Calculated properties

InSb3STe5 (Cm), two-dimensional structure, layer number N = 1 / r2SCAN+D4 / calculated lowest direct bandgap 0.929 eV
Sc3CoRh2 (P4/mmm) / DFT-r2SCAN / Bader volume averaged over Sc sites 10.3 Å³ / Bader volume averaged over Co sites 20.2 Å³ / Bader volume averaged over Rh sites 23.1 Å³
SiTe (Cm) / r2SCAN+rVV10 / CBM effective mass 0.44 m₀
La4Sc, (110) film, about 8 Å thick ({100} on the underlying cubic axes), with Lu for the outermost La / DFT-HSE06 / DOS within ~0.2 eV of EF 1.512 states/eV per atom
TiCoZn2 (Pmmn) / DFT-r2SCAN / normalized volume derivative of the magnetic moment, (V/M)(dM/dV) 3.28 / K 128 GPa
AgCrTe2 (R3m) / r2SCAN+rVV10 / EFG Vzz (Ag) -8.32 ×10²¹ V/m² / Ag-site field-gradient asymmetry parameter 0.00 / EFG Vzz (Cr) 1.00 ×10²¹ V/m² / Cr-site field-gradient asymmetry parameter 0.00 / abs(CQ) for Cr 3.64 MHz / highest pure quadrupole resonance frequency of chromium 1.82 MHz
La2TiO5 (Pnma), point defect Cl_O, Wyck. 4c, x/a = 0.26, y/b = 0.25, z/c = 0.38 / DFT-HSE06 / donor level (+/0) above Ev 4.00 eV / donor level (+/0) below Ec 1.13 eV / acceptor level (0/−) above Ev 4.58 eV
TaV2B (Cmcm) / DFT-r2SCAN / volume-specific absorption cross-section σ_abs/V of a small sphere in H₂O (400–700 nm) 11 μm²/μm³ / volume-specific absorption cross-section σ_abs/V of a small sphere in H₂O (700–1350 nm) 4.4 μm²/μm³
Sn2SiGe2 (R3m), +1.2% equibiaxial strain in (0001) / DFT-r2SCAN / strain perpendicular to the (0001) plane -0.567 %
Y3Ru2Sn7 (Cmmm) / DFT-r2SCAN / shortest Ru–Sn bond length 2.53 Å / shortest Y–Sn bond length 3.24 Å
Hf2Pd3Zn (P4mm) / DFT-r2SCAN (remark: metallic, and in good metals electrons carry most of the heat) / ratio of bulk modulus to shear modulus 2.83 / vl 4.39 km/s / sound velocity vT (shear mode) 2.15 km/s / mean sound velocity vm 2.42 km/s / Debye temperature 281 K / lower limit of lattice thermal conductivity 0.74 W/(m·K)
KInCr2O8 (R-3) / DFT-r2SCAN / electron mass m* in the basal (ab) plane 2.1 m₀
MnH2P3O10·2H2O (P2/c) / r2SCAN+U+rVV10 / C44 11.8 GPa / C55 16.3 GPa / C66 3.6 GPa / C15 1.8 GPa / C25 1.8 GPa / C35 -5.7 GPa
MnIn2SbO8 (Cmmm) / r2SCAN+U / cell volume per atom 11.8 Å³/atom
ScMoO4 (Pbcn) / r2SCAN+U / shear modulus G 84.9 GPa / Young's modulus of elasticity 221 GPa / negative ratio of transverse to axial strain 0.30 / mass per unit volume 4.92 g/cm^3 / K 184 GPa / universal anisotropy factor AU 0.56
LaCoZr2N4 (Cmcm) / DFT-r2SCAN / bulk modulus B 201 GPa
BaAu2GeSe4 (I222) / r2SCAN and r2SCAN+rVV10 / highest polar longitudinal optical phonon frequency 280 cm-1
Sr2Pt4Sn3Bi (P-4m2) / DFT-r2SCAN / shortest Pt–Sn bond length 2.63 Å / shortest Pt–Bi bond length 2.76 Å / shortest Sr–Pt bond length 3.48 Å
Ag3Cd2PO6 (C2/m) / MACE-MPA-0 (machine-learned potential) / bulk modulus B 113 GPa
Ta4GeC2As (P-6m2) / DFT-r2SCAN / C11 360 GPa / C12 143 GPa / C13 172 GPa / C33 389 GPa / C44 196 GPa
Cs4Mg3H10 (Cmce), point defect Zn_Mg, Wyck. 4a, frac. coords. 0 0 0 / r2SCAN with HSE06 band edges / transition level (2+/0) above Ev 1.81 eV / transition level (2+/0) below Ec 2.46 eV
SrSeO4 (P21/c) / DFT-HSE06 / 300 K lattice thermal conductivity (LTC) along a from the Peierls–Boltzmann equation using HSE06 1.44 W/(m·K) / lattice thermal conductivity κb at room temperature from HSE06 BTE calculations 1.31 W/(m·K) / phonon thermal conductivity along c at room temperature from Boltzmann transport calculations with the HSE06 hybrid functional 1.35 W/(m·K) / MFP below which phonons contribute 50% of κ_lat at room temperature (HSE06, BTE) 5.8 nm / κL,avg (300 K, isotopically pure, BTE, HSE06) 1.33 W/(m·K) / 4-phonon scattering normalised by total scattering for heat-transporting modes at room temperature (phonon Boltzmann equation, HSE06 hybrid DFT) 20.6 %
Mn2Pt3Ni5 (P4/mmm), point defect Pd_Ni (site 2 of 3), Pd doping level: 10% / DFT-PBEsol / length of lattice vector a 2.693 Å / unit cell dimension c 17.35 Å / mean dopant–neighbour distance over the 12 closest atoms 2.670 Å / relative change in volume per atom 2.032 %
TiCrC2 (R-3m), (10-14) slab / DFT-r2SCAN (remark: on (10−14), N next to Ti, H to C and Ti) / NH3 dissociation barrier starting from the gas-phase molecule at the r2SCAN level 0.26 eV / r2SCAN activation energy for dissociation of adsorbed NH3 1.08 eV / NH3 dissociation TS energy (r2SCAN) 0.258 eV
Ba2AlGe2 (Ibam) / DFT-r2SCAN / ΔHf -0.59 eV/atom
V2CoRh (P4/mmm) / DFT-r2SCAN / hyperbolic bandwidth 0.00 eV / mean imaginary part of the interband dielectric function from 800 to 2500 nm 41
alpha-RhBi2, electron carriers / r2SCAN + spin-orbit coupling (remark: The undoped crystal's own electrons and holes change the coefficient by 10 μV/K or more up to 10²⁰ per cm³ at 300 K, up to 10²⁰ at 600 K and up to 10²¹ at 900 K, and the second set's often at heavier doping and lower temperature too. Those values, of which some even have their sign reversed, hang on the overlap, and on giving electrons and holes the same relaxation time. HSE06 gives these bands no gap) / Seebeck coefficient at 600 K and a carrier concentration of 1e+18 cm⁻³ 0 μV K⁻¹ / Seebeck coefficient at 600 K and a carrier concentration of 1e+19 cm⁻³ -2 μV K⁻¹ / Seebeck coefficient at 600 K and a carrier concentration of 1e+20 cm⁻³ -24 μV K⁻¹ / Seebeck coefficient at 600 K and a carrier concentration of 1e+21 cm⁻³ -79 μV K⁻¹
ScGa3Al2 (Cmmm) / DFT-r2SCAN / bulk modulus B 82 GPa
TaS3 (C2/m), at 300 K / r2SCAN+rVV10 / median MFP of heat-carrying phonons 50 nm / median vg (heat carriers) 2.2 km/s / median phonon lifetime (heat-carrying modes) 19 ps
Lu2Sc2C3 (I213), temperature: 600, bands: hse06, carriers: holes, doping: 19 / strained cells' levels (r2SCAN, without spin-orbit coupling) / deformation potential E_def of the valence band 1.6 eV
YRh3Sn2 (P6mm) / DFT-r2SCAN / shortest Rh–Sn bond length 2.66 Å / shortest Y–Rh bond length 2.96 Å
LiBaP (P63/mmc) / r2SCAN+rVV10 / energy separation between the two highest valence bands 0.00 eV